{"formula": "BaRh2Mg3", "sg": "P6/mmm", "xc": "PBEsol+DMFT", "electronic heat capacity coefficient γ [mJ/(mol K²)]": 7.722}
{"formula": "Sr2CuAg3", "sg": "Fmmm", "xc": "r²SCAN", "energy above hull [meV/atom]": 39, "cohesive energy [eV/atom]": 2.88, "states at Fermi level [per eV per atom]": 0.36, "unenhanced Sommerfeld coefficient [mJ/(mol K²)]": 5.04, "density [g/cm³]": 6.09}